First-principles data

crystal  space group  theory  depth of the monolayer valence band maximum below the vacuum level [eV]  electron affinity (EA) of a single layer [eV]  layer thickness between outermost atomic planes [angstrom]  stacking period per layer in the parent crystal [angstrom]  min. interlayer contact length [angstrom]
monoclinic Pt2SnO6  C2/m  r2SCAN+rVV10  7.35  5.18  1.98  4.21  2.86
BaSn2Cl6  C2/m  r2SCAN+rVV10  6.32  2.25  6.10  8.91  3.17